compound	symmetry	case	functional	maximum power factor per unit relaxation time (PF/τ) at 300 K [×10¹⁰ W/(m K² s)]	maximum power factor per unit relaxation time (PF/τ) at 600 K [×10¹⁰ W/(m K² s)]
monoclinic Bi2In4S9	P21/m	p-type carriers	r²SCAN + SOC	5.6	8.5